## CuCoRu [P3̄m1, no. 164]
HSE results
remark: another spin order may be lower
total magnetic moment per formula unit: 3.22 μB

## Au₅Ti₂As₂ [P2₁/m, no. 11]
r²SCAN+rVV10 results
magnetic moment: 0.00 μB/formula unit

## Ga₅Cu₂O₂N [C2/m, no. 12]
r²SCAN results
magnetic moment: 0.00 μB per formula unit

## TaVO₄ [P4̄m2, no. 115]
r²SCAN results
remark: another spin order may be lower
total magnetic moment: 2.00 μB per formula unit

## PtMnO₃ [R3̄, no. 148]
mBEEF results
total magnetic moment: 0.00 μB per formula unit

## CaCeReH6 [F-43m]
HSE results
net moment per formula unit: 0.00 μB

## Bi₂MnY [I4/mmm, no. 139]
GGA-PBE results
remark: another spin order may be lower
total magnetic moment per formula unit: 3.93 μB

## In₃MnSr [Pm3̄m, no. 221]
HSE results
magnetic moment: 0.00 μB per formula unit